First-principles data

Task: estimate the DFT (r2SCAN) result for monoclinic Y₂Ti₄In₃C₃ (space group C2/c).
Answer: Ti–C nearest-neighbor distance 2.14 angstrom, Y–C nearest-neighbor distance 2.48 angstrom and In–In nearest-neighbor distance 2.86 angstrom

Task: estimate the DFT (r2SCAN) result for monoclinic Ca₄Ni₃C₅(010) surface (space group C2/m) (terminated by Ca₄Ni₃C₅ over Ca₄Ni₃C₅).
Answer: outward relaxation of surface Ni atoms relative to the slab center -0.08 angstrom

Task: estimate the DFT (r2SCAN) result for Ni2PdZn8 (space group Cmmm).
Answer: plasma energy ħω_p 6.34 eV, RMS Fermi velocity 7.64 ×10⁵ m/s, ρλ 9.84 ×10⁻¹⁶ Ω m², minimum plasma frequency 6.08 eV, max. plasma freq. 6.76 eV and best-axis ρλ 8.93 ×10⁻¹⁶ Ω m²

Task: estimate the r2SCAN+rVV10 result for monoclinic Tl₃Tm₂BiSe₆ (space group C2/m) (remark: 4f levels left out).
Answer: energy above the convex hull 2 meV atom⁻¹, density 7.98 g/cm3 and spin-orbit-corrected formation energy per atom -1.179 eV atom⁻¹